Computed values

Calculations on Y₂FeCrO₆ (P2₁/c) with r2SCAN+U yield an average on-site force constant of Y of 219 N/m, an average on-site force constant of Fe of 250 N/m, an average on-site force constant of Cr of 364 N/m and an average on-site force constant of O of 192 N/m. With r2SCAN+U, we obtain for SmCrTeO₆ (P-31c) an average on-site force constant of Sm of 170 N/m, an average on-site force constant of Cr of 397 N/m, an average on-site force constant of Te of 750 N/m and an average on-site force constant of O of 235 N/m. With r2SCAN+U, we obtain for pseudobrookite Fe₂TiO₅ an average on-site force constant of Fe of 255 N/m, an average on-site force constant of Ti of 343 N/m and an average on-site force constant of O of 208 N/m. With r2SCAN, we obtain for Tb2Sn2O7 (Fd-3m) an average on-site force constant of Tb of 187 N/m, an average on-site force constant of Sn of 453 N/m and an average on-site force constant of O of 210 N/m. Calculations on Zr₃Zn₃C (Fd-3m) with r2SCAN yield an average on-site force constant of Zr of 164 N/m, an average on-site force constant of Zn of 93 N/m and an average on-site force constant of C of 184 N/m. Calculations on Cu3VTe3S (R3m) with r2SCAN yield an average on-site force constant of Cu of 86 N/m, an average on-site force constant of V of 257 N/m, an average on-site force constant of Te of 138 N/m and an average on-site force constant of S of 164 N/m. Calculations on Heusler Au2ZrIn (Fm-3m) with r2SCAN yield an average on-site force constant of Au of 64 N/m, an average on-site force constant of Zr of 109 N/m and an average on-site force constant of In of 93 N/m. With r2SCAN, we obtain for BaCuTeO6 (P312) an average on-site force constant of Ba of 82 N/m, an average on-site force constant of Cu of 394 N/m, an average on-site force constant of Te of 643 N/m and an average on-site force constant of O of 207 N/m. With r2SCAN, we obtain for KBiP₂S₆ (P2₁) an average on-site force constant of K of 23 N/m, an average on-site force constant of Bi of 81 N/m, an average on-site force constant of P of 376 N/m and an average on-site force constant of S of 143 N/m. With r2SCAN+U, we obtain for Ge2V2O7 (C2/c) an average on-site force constant of Ge of 569 N/m, an average on-site force constant of V of 375 N/m and an average on-site force constant of O of 277 N/m. With r2SCAN+rVV10, we obtain for Na2ZnGe2Se6 (I4/mcm) an average on-site force constant of Na of 22 N/m, an average on-site force constant of Zn of 94 N/m, an average on-site force constant of Ge of 223 N/m and an average on-site force constant of Se of 116 N/m. Calculations on InNbO4 (Pnc2) with r2SCAN yield an average on-site force constant of In of 254 N/m, an average on-site force constant of Nb of 517 N/m and an average on-site force constant of O of 216 N/m. Calculations on LiMn(SO₄)(OH) (P2₁/c) with r2SCAN+U yield an average on-site force constant of Li of 64 N/m, an average on-site force constant of Mn of 141 N/m, an average on-site force constant of H of 270 N/m, an average on-site force constant of S of 1239 N/m and an average on-site force constant of O of 361 N/m. With r2SCAN, we obtain for LiLuW2O8 (P2/c) an average on-site force constant of Li of 38 N/m, an average on-site force constant of Lu of 220 N/m, an average on-site force constant of W of 806 N/m and an average on-site force constant of O of 265 N/m. Calculations on Sr₂H₃I (P-3m1) with r2SCAN yield an average on-site force constant of Sr of 81 N/m, an average on-site force constant of H of 39 N/m and an average on-site force constant of I of 44 N/m. Calculations on LaSiO3F (P-62c) with r2SCAN yield an average on-site force constant of La of 200 N/m, an average on-site force constant of Si of 741 N/m, an average on-site force constant of O of 308 N/m and an average on-site force constant of F of 90 N/m.